DFT results

Compound, System, Theory, Drift mobility μa along a at T = 300 K [cm²/(V s)], c-axis drift mobility (300 K) [cm²/(V s)]
hexagonal GaS, valence-band holes, PBEsol on HSE06 bands, 20, 140